First-principles data

Calculations on LiGaSSe in I212121 with PBEsol yield a bulk modulus B of 42 GPa.